First-principles data

## trimagnesium diantimonide (P-3m1)
r2SCAN+rVV10 results
5s-projected electron count per Sb site in the occupied bands: 1.8
centroid of the occupied Sb 5s PDOS (E_VBM = 0): -9.41 eV
5p-projected electron count per Sb site in the occupied bands: 4.9
centroid of the occupied Sb 5p PDOS (E_VBM = 0): -2.48 eV

## BeRbCsF4 (P21/m)
r²SCAN results
5p-projected electron count per Cs site in the occupied bands: 5.9
centroid of the occupied Cs 5p PDOS (E_VBM = 0): -4.59 eV
4p-projected electron count per Rb site in the occupied bands: 5.9
centroid of the occupied Rb 4p PDOS (E_VBM = 0): -6.89 eV
2p-projected electron count per F site in the occupied bands: 5.7
centroid of the occupied F 2p PDOS (E_VBM = 0): -1.11 eV

## HfAgLiCl6 (P-31c)
r²SCAN results
4d-projected electron count per Ag site in the occupied bands: 9.9
centroid of the occupied Ag 4d PDOS (E_VBM = 0): -1.41 eV
5d-projected electron count per Hf site in the occupied bands: 2.4
3p-projected electron count per Cl site in the occupied bands: 5.5
centroid of the occupied Cl 3p PDOS (E_VBM = 0): -2.47 eV

## Cs8H3Br4Cl (R-3m)
r2SCAN+rVV10 results
5p-projected electron count per Cs site in the occupied bands: 6.0
centroid of the occupied Cs 5p PDOS (E_VBM = 0): -8.00 eV
1s-projected electron count per H site in the occupied bands: 1.6
centroid of the occupied H 1s PDOS (E_VBM = 0): -0.08 eV
4p-projected electron count per Br site in the occupied bands: 5.8
centroid of the occupied Br 4p PDOS (E_VBM = 0): -2.00 eV

## C10H11FeN4O3S (P-1)
r2SCAN+rVV10 results
2p-projected electron count per N site in the occupied bands: 3.3
centroid of the occupied N 2p PDOS (E_VBM = 0): -5.95 eV
1s-projected electron count per H site in the occupied bands: 0.6
centroid of the occupied H 1s PDOS (E_VBM = 0): -5.70 eV
3p-projected electron count per S site in the occupied bands: 4.4
centroid of the occupied S 3p PDOS (E_VBM = 0): -2.27 eV

## RhVGe (Pnma)
r²SCAN results
4p-projected electron count per Ge site in the occupied bands: 3.0
mean energy of the filled germanium 4p states measured from the Fermi level: -3.83 eV

## ScCe3O4Br4 (Amm2)
r2SCAN+rVV10 results
2p-projected electron count per O site in the occupied bands: 4.7
centroid of the occupied O 2p PDOS (E_VBM = 0): -4.90 eV
4p-projected electron count per Br site in the occupied bands: 5.4
centroid of the occupied Br 4p PDOS (E_VBM = 0): -4.33 eV

## Ga6NiCo5 (Cmmm)
r²SCAN results
3d-projected electron count per Co site in the occupied bands: 8.0
mean energy of the filled cobalt 3d states measured from the Fermi level: -1.99 eV
3d-projected electron count per Ni site in the occupied bands: 8.9
mean energy of the filled nickel 3d states measured from the Fermi level: -2.38 eV
4s-projected electron count per Ga site in the occupied bands: 1.0
mean energy of the filled gallium 4s states measured from the Fermi level: -7.90 eV